First-principles data

CaGaO(BO₃) [Ccc2], at 300 K by r2SCAN → cubic anharmonic force as a percentage of the harmonic force at classical thermal displacements 14, percentage share of four-phonon interactions in the scattering of heat-conducting phonons 15, percentage contribution of tunneling to thermal conductivity 13
MnGa4O8 [C2/m], at 300 K by r2SCAN+U → cubic anharmonic force as a percentage of the harmonic force at classical thermal displacements 14, percentage share of four-phonon interactions in the scattering of heat-conducting phonons 5, percentage contribution of tunneling to thermal conductivity 2
huntite-type NdFe₃(BO₃)₄, at 600 K by r2SCAN+U → cubic anharmonic force as a percentage of the harmonic force at classical thermal displacements 19, percentage share of four-phonon interactions in the scattering of heat-conducting phonons 29, percentage contribution of tunneling to thermal conductivity 42
MgIn₄SnSe₈ (magnesium indium tin selenide) [R3m], at 300 K by r2SCAN+rVV10 → cubic anharmonic force as a percentage of the harmonic force at classical thermal displacements 23, percentage share of four-phonon interactions in the scattering of heat-conducting phonons 11, percentage contribution of tunneling to thermal conductivity 15